DFT results

| Formula | Theory | Unit-cell volume [Å³] | Number of atoms in the cell |
|---|---|---|---|
| tetragonal lanthanum orthovanadate | vdW-DF2 | 390.7 | 24 |